First-principles data

crystal, symmetry, system, functional, remark, result, expt.
NaBa2O6At, Fm-3m, -2.4% uniaxial strain along [001], DSH, -, calculated energy gap 4.48 eV, -
NbCu₃Te₃Se, R3m, -, r²SCAN+rVV10, -, dE_g/dP -33.1 meV/GPa; calculated dE_g/d ln V 1.29 eV; calculated logarithmic volume derivative of the minimum direct bandgap 1.58 eV; bulk modulus (K) 38.9 GPa, -
AmNa₂Se₃, C2/m, -, r²SCAN+rVV10, -, magnetisation μ_0M 0.38 T; degree of spin polarisation at the Fermi energy 100 %, -
Y₄GeSe₂, Cmcm, -, r²SCAN+rVV10, -, volume 25.4 Å³/atom, -
AuRhNiTi, Pmmm, -, r²SCAN, -, CIELAB lightness L* 85; a* (CIELAB colour) -2; color parameter b* 0.00; chroma C* 2, -
C₁₇H₁₂FNO₃, P2₁, -, r²SCAN+rVV10, -, effective hole mass parallel to a 2.4 m_0, -
Ba₂CoB₂O₆, C2/m, -, r²SCAN+U, -, bulk-to-shear modulus ratio 2.36; P-wave velocity V_P 4.66 km s⁻¹; speed of sound (transverse waves) 2.42 km s⁻¹; mean sound speed 2.71 km s⁻¹; Debye temperature 340 K; minimal lattice thermal conductivity (k_min) 0.94 W/m-K, -
Ni5Si, Cmmm, -, r²SCAN, -, volume 10.4 Å³/atom, -
C49 hafnium disilicide, -, -, r²SCAN, -, small-sphere absorption in water over the 400–700 nm range 9.8 μm²/μm³; small-sphere absorption in water over the 700–1350 nm range 4.2 μm²/μm³, -
AgAlS₂O₈, C2/m, -, r²SCAN, without LO-TO splitting, maximum zone-center phonon frequency (no LO-TO splitting) 1291 1/cm, -
C4H7NO6, P21/c, -, r²SCAN+rVV10 shifted to the HSE06 gap, -, photon energy hν at the 1 per micron onset of direct absorption 5.34 eV; calculated blueshift of the absorption onset from the bandgap 0.28 eV; photon energy hν at the 10 per micron onset of direct absorption 6.45 eV; direct-transition absorption coefficient α(589 nm) 0.00 per μm; η_max of an ideal 0.5 μm thick solar cell (direct transitions only) 0.0 %, -
monoclinic zirconium oxide, -, N–F defect pair (N(O)–F(O)), r²SCAN, F_O–N_O(+6) may not be converged, binding energy E_b for F(O)⁺ + N(O)⁵⁺ ⇌ (F(O)-N(O))⁶⁺ (positive means attraction) -0.54 eV, -
UTl₂Cl₅F, Cm, -, r²SCAN+rVV10, -, volume 28.0 Å³/atom, -
RhCo₇, P6̄m2, -, r²SCAN, -, net magnetic moment μ 1.67 μ_B/atom, -
ZnBa₂N₂, I4/mmm, "neutral O at an interstitial site, 25-atom cell", r²SCAN, -, largest displacement magnitude among host-lattice atoms 0.213 Å, -
CeAgPa2O8, F222, -, r²SCAN, -, Ag spin moment magnitude (with SOC) 0.43 μB, -
Cu₆La₂Sr₂Ba₂O₁₃, Fmm2, -, r²SCAN, -, average electron effective mass 1.00 m_0, -
In7Ga2, P-31m, -, r²SCAN, -, real part of the dielectric function at 633 nm -26; imaginary part of the relative permittivity at 633 nm 35, -
SnGa₂CdN₄, I4̄, -, r²SCAN, -, net magnetic moment μ 0.00 μ_B/atom, -
K2Cu2TiS4, P42/mcm, -, r²SCAN, -, mean K Bader volume 20.9 Å^3; mean Cu Bader volume 14.1 Å^3; mean Ti Bader volume 9.6 Å^3; mean S Bader volume 29.3 Å^3, -
Al₈Ga₂P₄Sb₅As, C2, -, HSE06, -, lattice constant a 5.826 Å; lattice parameter b 29.24 Å; length of lattice vector c 5.826 Å; ρ 3.892 g/cm³; nearest-neighbor distance averaged over all atoms 2.480 Å; conventional unit cell angle β 90.04 deg, -
C4H6N4O, P21/c, -, r²SCAN+rVV10, -, m_e*[010] 5.3 m_0; electron effective mass m_e* at 7° to [101̄] 5.6 m_0; electron effective mass m_e* at 10° to [101] 11 m_0, -
Zn₂MgBaF₈, P1̄, n-type conduction, HSE06 with spin–orbit coupling, -, maximum power factor divided by relaxation time at 300 K 3.1 ×10¹⁰ W/(m K² s); maximum power factor divided by relaxation time at 600 K 8.6 ×10¹⁰ W/(m K² s); maximum power factor divided by relaxation time at 900 K 16 ×10¹⁰ W/(m K² s), -
Pa₃NaCs₄Se₈, R3̄m, -, r²SCAN+rVV10, -, Pa–Se nearest-neighbor distance 2.89 Å; Na–Se nearest-neighbor distance 3.03 Å; Cs–Se nearest-neighbor distance 3.52 Å, -
magnesium indate, Cmce, -, PBEsol, -, volume 12.3 Å³/atom, -
V₅CuO₁₂, C2, -, PBEsol+U, signs depend on the cell's orientation, piezoelectric matrix element e34 (stress-charge form) -0.30 C/m2; piezoelectric matrix element e36 (stress-charge form) 0.07 C/m2, -
NpLiCsCl₆, P3̄1c, -, r²SCAN+U, -, cesium 5p occupation number per atom 6.0; Cs 5p-band center vs. VBM (occupied states) -6.20 eV; neptunium 6d occupation number per atom 2.1; neptunium 5f occupation number per atom 3.8; Np 5f-band center vs. VBM (occupied states) -0.68 eV; chlorine 3p occupation number per atom 5.4, -
ScY, Pmma, -, r²SCAN, -, Y 4d PDOS at E_F (states/eV/Y atom) 0.72; Sc 3d PDOS at E_F (states/eV/Sc atom) 0.75, -
CrPb₃O₆, Cmc2₁, -, r²SCAN, -, net magnetic moment μ 0.00 μ_B/atom, -
TiHf₂SiO₈, P2/m, at 6 GPa, rev-vdW-DF2, doubtful, average electron effective mass 1.32 m_0, -
ThCuKS₃, Cmcm, -, r²SCAN, -, Frohlich constant for electrons 2.40; conduction-band polaron binding energy 76 meV; electron polaron effective mass 1.7 m_0; Fröhlich polaron coupling constant for holes 3.14; hole-polaron binding energy E_b 98 meV, -
gamma-copper monobromide, -, -, r²SCAN, -, dE_g/dP 38.5 meV/GPa; calculated dE_g/d ln V -1.91 eV; calculated logarithmic volume derivative of the minimum direct bandgap -1.91 eV; bulk modulus (K) 49.7 GPa, bulk modulus 38.7 GPa